Calculations on a vacant O site in Bi$_{2}$S$_{6}$O$_{21}$ (P$\bar{1}$, triclinic) (on the 2i (0.23, 0.7, 0.03) site) with HSE (remark: further charges may be stable) yield a transition level ε(0/2+) measured down from the CBM of 4.78 eV, a transition level ε(1-/0) measured from the VBM of 4.02 eV, a transition level ε(1-/0) measured down from the CBM of 1.99 eV, a transition level ε(2-/1-) measured from the VBM of 5.04 eV and a transition level ε(2-/1-) measured down from the CBM of 0.97 eV.
Calculations on N on the O site in Ba$_{3}$Hf$_{2}$O$_{7}$ (I4/mmm, tetragonal) (8g site at (0, 0.5, 0.1)) with r²SCAN with HSE06 band edges (remark: further charges may be stable) yield a transition level ε(2+/3+) measured down from the CBM of 4.17 eV, a transition level ε(0/2+) measured from the VBM of 1.37 eV, a transition level ε(0/2+) measured down from the CBM of 3.82 eV, a transition level ε(1-/0) measured from the VBM of 2.06 eV and a transition level ε(1-/0) measured down from the CBM of 3.13 eV.
With r²SCAN+rVV10 with HSE06 band edges, we obtain for S vacancy in LaInGeS4 (P21) (site 2a at 0.41 0.52 0.64) (remark: further charges may be stable) a transition level ε(0/2+) measured down from the CBM of 1.78 eV.
Calculations on Al on Zn's site in Zn3BeO4 (Pmn21) (site 4b at 0.25 0.33 0.5) with r²SCAN with HSE06 band edges (remark: further charges may be stable) yield a transition level ε(0/1+) measured down from the CBM of 0.06 eV.